Computed values

rhombohedral HNaS [R3m, rhombohedral] was studied in HSE, where its calculated band gap equals 4.34 eV.

Within r²SCAN, Na7Ca2Pd [P4/mmm] is found to have a formation energy of -0.14 eV/atom.

I4₁/amd WB(001) on Fm-3m Cu(111) was studied in r2SCAN+rVV10, where its work of separation equals 3.94 J/m², its shortest distance across equals 2.12 Å and its contact potential equals -0.282 eV.

β-Pb3(PO4)2 [R-3m] was studied in r2SCAN+rVV10, where its elastic constant (C11) equals 104 GPa, its elastic constant (C12) equals 95.5 GPa, its elastic constant (C13) equals 49.7 GPa, its elastic constant (C33) equals 151 GPa, its elastic constant (C44) equals 27.2 GPa and its elastic constant (C14) equals 5.4 GPa.

Within r²SCAN, orthorhombic BGaIr [Cmcm, orthorhombic] is found to have a plasma frequency of 4.05 eV, a rms Fermi velocity of 5.26 ×10⁵ m/s, a resistivity times mean free path of 17.2 ×10⁻¹⁶ Ω m², a lowest plasma frequency of 3.01 eV, a highest plasma frequency of 5.35 eV and a resistivity times mean free path along best axis of 11.5 ×10⁻¹⁶ Ω m².

post-perovskite NaZnF3 [Cmcm] was studied in r²SCAN, where its elastic constant (C11) equals 156 GPa, its elastic constant (C12) equals 43.3 GPa, its elastic constant (C13) equals 35.7 GPa, its elastic constant (C22) equals 98.0 GPa, its elastic constant (C23) equals 55.5 GPa and its elastic constant (C33) equals 147 GPa.

monoclinic BiCo₃O₈ [C2/m, monoclinic] was studied in r2SCAN+U, where its Neel temperature equals 11 K, its mean field temperature equals 18 K, its Curie Weiss temperature equals -16 K, its magnon bandwidth equals 10 meV, its fastest magnon speed equals 5.8 km/s and its slowest magnon speed equals 0.96 km/s.

Within HSE, rhombohedral Al₂₀F₂Mg₂Na₄O₃₃ [R-3m, rhombohedral] is found to have a calculated least direct gap of 5.40 eV.

Within r²SCAN, CaTaO2N [I4/mcm] is found to have a formation energy of -2.63 eV/atom.

Within r²SCAN, La3Ni4Zn4 [Immm] (remark: metallic, and in good metals electrons carry most of the heat) is found to have a bulk over shear modulus of 5.71, a longitudinal sound speed of 3.62 km/s, a transverse sound speed of 1.36 km/s, a mean sound speed of 1.55 km/s, a Debye temperature of 175 K and a minimum lattice thermal conductivity of 0.51 W/(m K).

The (001) face of tetragonal B₁₈Ba₂Sr [P4/mmm, tetragonal] (terminated by half a layer of Ba, with B, 4 B, B and Sr beneath) was studied in r²SCAN, where its work function equals 2.39 eV.

Within r2SCAN+U, tetragonal Mg₂O₄V [I4₁/amd, tetragonal] is found to have a quadrupole coupling size (V) of 11.1 MHz, a highest NQR line (V) of 2.37 MHz, a field gradient Vzz (O) of 4.48 ×10²¹ V/m², a field gradient's asymmetry (O) of 0.77, a quadrupole coupling size (O) of 2.77 MHz and a highest NQR line (O) of 0.763 MHz.

tetragonal Co₂FeGe [P4/mmm, tetragonal] (biaxially strained by +1.6% in the (001) plane) was studied in GGA-PBEsol, where its orbital moment of the most magnetic element equals 0.069 μB, its energy relative to the unstrained cell equals 2.336 meV/atom and its mean in-plane stress, positive in tension equals 2.760 GPa.

Within r²SCAN, orthorhombic Ga₃PtRu₂ [Cmmm, orthorhombic] is found to have an electrons per atom (filled shells, Ga 4p) of 2.0 and a band centre from the Fermi level (filled shells, Ga 4p) of -4.50 eV.

The (10-10) surface of ErPdZn [P-62m] (ending in half a plane of Zn over ErPdZn) was studied in r²SCAN, where its work function equals 3.71 eV.

Within r2SCAN+rVV10, monoclinic Cu₂HgS₂SnTe₂ [C2, monoclinic] is found to have a states at the Fermi level per eV per atom of its element (Cu 3d) of 0.005, a states at the Fermi level per eV per atom of its element (Hg 5d) of 0.00, a states at the Fermi level per eV per atom of its element (Sn 5s) of 0.00, a states at the Fermi level per eV per atom of its element (Sn 5p) of 0.00, a states at the Fermi level per eV per atom of its element (Te 5s) of 0.00 and a states at the Fermi level per eV per atom of its element (Te 5p) of 0.004.